Calculated properties

Within DFT-PBE, D022 TiAl3 (space group I4/mmm) is found to have a cell volume V (8 atoms) of 127.5 Å³ and a volume per atom of 15.94 Å³.